DFT results

formula; space group; case; theory; remark; result
trirutile-type nickel antimonate; -; (100) surface plane, terminated by 3 O, with NiSb2 beneath, from the bulk band edges; r2SCAN+U; -; VBM depth below vacuum 8.63 eV
W7MoSe16; P-6m2; W vacancy, site 1a at 0 0 0, in the growth that favours it most; r2SCAN+rVV10 with HSE06 band edges; -; E_form (E_F at midgap) 3.23 eV
La2NiO4; P42/ncm; -; r2SCAN+U; -; "Ni quadrupolar coupling constant C_Q (absolute value) 39.5 MHz; highest nuclear quadrupole resonance frequency of nickel 19.8 MHz"
Ca3MgCu; P21/m; -; DFT-r2SCAN; -; "intensity reflection coefficient at 450 nm 66 %; intensity reflection coefficient at 550 nm 76 %; intensity reflection coefficient at 633 nm 78 %; intensity reflection coefficient at 650 nm 79 %"
In6ZrLa; P4/mmm; -; DFT-r2SCAN; metallic, and in good metals electrons carry most of the heat; "ratio of bulk modulus to shear modulus 2.28; longitudinal wave velocity 3.67 km/s; transverse wave speed c_T 1.93 km/s; mean sound velocity v_m 2.16 km/s; θ_D 221 K; amorphous limit of the lattice thermal conductivity 0.50 W/(m K)"
ferroelectric LiNbO3; R3c; Nb on Li's site; DD-RSH-CAM; -; photoluminescence linewidth at 300 K for recombination of a valence-band hole with the defect in charge state +3 0.80 eV
BiBaK; P63/mmc; -; r2SCAN+rVV10; -; "ab-plane hole mass 0.39 m_0; effective hole mass along the crystallographic c axis 0.074 m_0"
CrPb2F7; P21/c; -; r2SCAN+U; -; "absolute local spin moment on Cr including SOC 2.38 μ_B; total spin mag. moment incl. SO coupling 3.00 μB per formula unit"
Co2MgF6; R3; -; r2SCAN+U; -; "⟨V_Bader⟩(Mg) 4.5 Å³; ⟨V_Bader⟩(Co) 9.5 Å³; ⟨V_Bader⟩(F) 14.3 Å³"
MgPS3F; R-3; -; r2SCAN+rVV10; -; "D_calc 2.29 g/cm3; E_compound − E_competing phases 198 meV atom⁻¹; energy of cohesion 3.79 eV per atom"
V2TlKO6; C2/c; -; DFT-r2SCAN; -; "energy above the convex hull 14 meV atom⁻¹; energy of cohesion 5.24 eV per atom; D_calc 4.19 g/cm3; E_form (SOC) -2.292 eV per atom"
ZnAg2Mg6; P-3m1; -; DFT-r2SCAN; -; "Ag-4d N(E_F) per eV per Ag atom 0.026; Zn-3d N(E_F) per eV per Zn atom 0.003"
glassy SrTiO3; -; Ga substituting for Ti, mean over sites; DFT-HSE06; "this method missed its lab check; a learned potential made the glass; only 3 of 6 sites gave a value"; "vertical charge transition level above the VBM, charge -3 to -2 2.28 eV; vertical transition level (-3 → -2), depth below the conduction band minimum 2.64 eV"
MoWTaTi; F-43m; -; DFT-r2SCAN; metallic, and in good metals electrons carry most of the heat; "electronic contribution to the thermal conductivity at 300 K (Wiedemann–Franz law) 54 W/(m K); ratio of bulk modulus to shear modulus 3.99; longitudinal wave velocity 4.73 km/s; transverse wave speed c_T 2.05 km/s; mean sound velocity v_m 2.32 km/s; θ_D 272 K; amorphous limit of the lattice thermal conductivity 0.77 W/(m K)"
CaLa2ZrO6; R3; -; PBEsol+U; -; computed minimum vertical band gap 4.448 eV
Zr6Sb2P; P-62m; -; DFT-r2SCAN; -; "average QTAIM charge of Zr 0.97 e; average QTAIM charge of Sb -1.82 e; average QTAIM charge of P -2.17 e"